First-principles data

At the DFT-r2SCAN level, SrMgNiGe2 (I-4m2, tetragonal) shows a formation energy of -0.43 eV/atom. At the r2SCAN+rVV10 level, Ba2Zn2Sb2O (P63/mmc, hexagonal) shows a shear modulus μ of 34.8 GPa, a Young's modulus of 85.5 GPa, a lateral contraction ratio ν of 0.23, a density of 6.06 g/cm³, a bulk modulus (K) of 52.0 GPa and a universal anisotropy of 0.13. At the r2SCAN+rVV10 level, Pnma Ir2Si(010) on Fm-3m TiN(100), fit 2 shows a W_sep of 2.46 J/m^2, a shortest interatomic distance across the interface of 2.03 Å and a contact potential difference Φ(Ir2Si) − Φ(TiN) of 2.41 eV. At the r2SCAN+D3(BJ) level, C13H9NSe (P212121, orthorhombic) (P = 4 GPa) (remark: without LO-TO splitting) shows a top zone-centre optical mode of 3261 1/cm. According to DFT-r2SCAN, the In3Zr6N4(0001) surface (P-6m2, hexagonal) (remark: on (0001), next to In) has an energy barrier for dissociating gaseous H2O on the surface (r²SCAN) of 0.75 eV, a kinetic barrier to dissociation of surface-bound H2O with the r2SCAN meta-GGA of 1.04 eV, a r2SCAN saddle-point energy for H2O dissociation of 0.75 eV and an EFS(H2O dissociation, adjacent fragments, r²SCAN) of -0.14 eV. At the DFT-r2SCAN level, ZrNi5B2 (Immm, orthorhombic) shows a mean Bader atomic volume of zirconium of 12.6 Å^3, a mean Bader atomic volume of nickel of 10.8 Å^3 and a mean Bader atomic volume of boron of 8.3 Å^3. According to DFT-r2SCAN, BaAg6Ge2 (P4/mmm, tetragonal) has a Ba 5d partial density of states at the Fermi level per eV per Ba atom of 0.36, an Ag 4d partial density of states at the Fermi level per eV per Ag atom of 0.051, a Ge 4s partial density of states at the Fermi level per eV per Ge atom of 0.064 and a Ge 4p partial density of states at the Fermi level per eV per Ge atom of 0.47. At the HSEsol level, Y10CdAg (I4/mmm, tetragonal) shows an electronic density of states near the Fermi level (within about 0.4 eV) of 1.187 states/eV per atom. At the DFT-HSE06 level, the V_O–F_O complex in rutile TiO2 (remark: sensitive to the host's soft mode) shows a metastable (+/2+) level relative to the valence band maximum of 3.07 eV and a metastable (+/2+) level's depth below the conduction band minimum of 0.32 eV. At the r2SCAN+U shifted to the HSE06 gap level, RbLiCoO3 (Cmcm, orthorhombic) shows a calculated excess of the optical onset over the energy gap of 0.31 eV, a threshold energy for direct absorption of 10 per micrometer of 2.67 eV, a direct absorption coefficient at 589 nm of 0.55 per μm and a photovoltaic efficiency limit of a 0.5 μm film from direct optical transitions of 18.7 %. According to r2SCAN+rVV10, amorphous hafnium zirconium aluminum silicon oxynitride (Hf0.68Zr0.17Al0.1Si0.05O1.418N0.355) (remark: a learned potential made the glass; this method failed its lab check; its conductivities tend to be low) has an Allen–Feldman thermal conductivity κAF at T = 100 K of 0.384 W/m·K, an Allen–Feldman thermal conductivity κAF at T = 150 K of 0.537 W/m·K, an Allen–Feldman thermal conductivity κAF at T = 200 K of 0.658 W/m·K, an Allen–Feldman thermal conductivity κAF at T = 250 K of 0.748 W/m·K, an Allen–Feldman thermal conductivity κAF at T = 400 K of 0.897 W/m·K and an Allen–Feldman thermal conductivity κAF at T = 500 K of 0.944 W/m·K. At the r2SCAN+rVV10 level, Ba2ZrTe4 (P21/m, monoclinic) shows an elastic constant C46 of -4.7 GPa. According to DFT-r2SCAN, the NaGe3P3(0 1 1) surface (Pmc21, orthorhombic) (top layer Ge, then Na, from the bulk band edges) has a valence band maximum below the vacuum level of 4.67 eV. According to r2SCAN+rVV10 with HSE06 band edges, Br on Cl's site in C7H6Cl2N4 (P21/c) (site 4e at 0.21 0.54 0.84, in equilibrium with the phases into which the crystal would decompose) has an E_f(q = 0, EF = E_VBM) of 1.27 eV. According to r2SCAN+U, Mn5O8 (C2/m, monoclinic) has an elastic constant C44 of 93.0 GPa, an elastic constant C55 of 54.7 GPa, an elastic constant C66 of 31.0 GPa, an elastic constant C15 of 8.6 GPa, an elastic constant C25 of -6.0 GPa and an elastic constant C35 of -49.5 GPa. According to DFT-r2SCAN, TaPtPd4 (P2/m, monoclinic) has a unit-cell parameter a of 3.932 Å, a b-axis length of 3.974 Å, a unit-cell edge length c of 6.179 Å, a density of 14.54 g/cm³, an avg. NN distance rNN of 2.732 Å and an average distance from Ta to its 12 nearest neighbors of 2.761 Å.